| formula | symmetry | functional | result |
|---|---|---|---|
| cadmium phosphorus triselenide | R-3, #148 | a calculation of effective masses (r2SCAN on HSE06+D3's structure, without spin-orbit coupling) | magnitude of the exchange splitting of the valence band edge 0.00 eV |
| LaCu3Se3 | P-31m, #162 | a calculation of effective masses (r2SCAN on HSE06's structure, without spin-orbit coupling) | magnitude of the exchange splitting of the valence band edge 0.00 eV; r2SCAN mean effective mass m* of the heavier carrier type 1.04 m₀ |